Computed values

monoclinic Y2NiGa in P21/m; r2SCAN; absolute value of the nuclear quadrupole coupling constant of gallium 25.2 MHz; highest pure quadrupole resonance frequency of gallium 12.7 MHz
cubic TiFe4Pd in F-43m; r2SCAN; reflectance at 450 nm 52 %; reflectance at 550 nm 61 %; reflectance at 633 nm 62 %; reflectance at 650 nm 63 %
tetragonal Zr8C4O in P-4m2, neutral Zr self-interstitial, 26-atom cell; HSE12s; average DOS within approximately ±0.4 eV of the Fermi level 0.444 states/eV per atom
rhombohedral Sr3Rh7Ga2 in R-3m; r2SCAN; Rh 4d orbital occupancy per atom 8.5; DOS-weighted average of E − EF over occupied Rh 4d states -2.06 eV; Ga 4s orbital occupancy per atom 1.2; DOS-weighted average of E − EF over occupied Ga 4s states -6.78 eV; Ga 4p orbital occupancy per atom 2.1; DOS-weighted average of E − EF over occupied Ga 4p states -3.21 eV
monoclinic PbGe4S2Te3 in Cm; PBEsol (remark: doubtful: the gap is so narrow that the bands may be inverted); directionally averaged hole effective mass (harmonic mean) 0.097 m_0
BaAl2Ti2O8 in P-3, holes; HSE06 + SOC; Seebeck coefficient at 900 K and a carrier concentration of 1e+18 cm⁻³ 877 μV K⁻¹; Seebeck coefficient at 900 K and a carrier concentration of 1e+19 cm⁻³ 679 μV K⁻¹; Seebeck coefficient at 900 K and a carrier concentration of 1e+20 cm⁻³ 480 μV K⁻¹; Seebeck coefficient at 900 K and a carrier concentration of 1e+21 cm⁻³ 282 μV K⁻¹
trigonal PbTaNbO6 in P-31c; r2SCAN; shortest Nb–O distance 1.99 Å; shortest Ta–O distance 1.99 Å; shortest Pb–O distance 2.57 Å
orthorhombic AgTeF5 in Pnma; HSE06; computed energy gap 5.34 eV
HfTi4N4 in I4/m, (310) surface; r2SCAN+rVV10; surface energy γ 1.89 J/m²
Pt2Ag3 in R-3m; PET-OMat-S (machine-learned potential); volume 16.6 Å3/atom
Cs3InPu2Br9 in C2/m; r2SCAN+rVV10; size of the spin moment per plutonium atom with spin-orbit interaction included 4.98 μB; net spin moment with SOC 10.72 μB per formula unit
tetragonal Nb5Ge3, at 600 K; r2SCAN; cubic anharmonic force as a percentage of the harmonic force at classical thermal displacements 18; percent 4-phonon contribution to τ⁻¹ of heat-carrying phonons 12; tunnelling contribution as a percentage of thermal conductivity 8
Ca3TeS2 in P-3m1, at 300 K; r2SCAN+rVV10; ω at 50% κph accumulation 72 cm^-1; ω at 90% κph accumulation 175 cm^-1
Zr2N2Te in P63/mmc; HSE06; volumetric mass density 6.81 g/cm³; E_compound − E_competing phases -65 meV atom⁻¹
La2MnCu3Ge4 in P-4m2; r2SCAN; average atomic basin volume of lanthanum from Bader analysis 21.7 Å^3; average atomic basin volume of manganese from Bader analysis 14.2 Å^3; average atomic basin volume of copper from Bader analysis 15.1 Å^3; average atomic basin volume of germanium from Bader analysis 20.7 Å^3
orthorhombic WCr in Imma; r2SCAN; electronic DOS at the Fermi energy 0.31 per eV per atom
trigonal NaSnGaF6 in P312; PET-MAD-S 1.6 (machine-learned potential); lowest optical phonon frequency at Γ (imaginary shown as negative) -31.63 cm^-1
tetragonal Ni2AuIn in P4/mmm; WC; lowest optical phonon frequency at Γ (imaginary shown as negative) 97.82 cm^-1
Re5Ni in P4/mmm; r2SCAN; average DOS within approximately ±0.2 eV of the Fermi level 0.962 states/eV per atom
orthorhombic Li5TlCl8 in Cmmm; r2SCAN; magnetization M 0.00 μB/atom
ordered In0.5Ga0.5As, Be interstitial migration, ordered zinc-blende, q=+2; CCSD(T) embedded in RPA+ (remark: The program warned of gap_may_close; The region's orbitals weren't clearly set apart from the rest in both structures, so the two regions may not be alike); energy barrier for diffusion within the (0 0 1) plane 0.95 eV
monoclinic V3WO4(PO4)4 in P2; r2SCAN+U+rVV10; magnetization M 0.04 μB/atom
rhombohedral CrMoF6 in R-3, (01-12) surface plane, F-terminated, with 2 F beneath; r2SCAN+U; vertical relaxation of surface fluorine (negative towards the centre of the slab) -0.13 Å
cubic Y3GaO in Pm-3m; r2SCAN; Vzz at the Y nucleus -5.88 ×10²¹ V/m²; EFG asymmetry parameter η at the Y site 0.00; Vzz at the Ga nucleus 0.00 ×10²¹ V/m²; Vzz at the O nucleus 0.00 ×10²¹ V/m²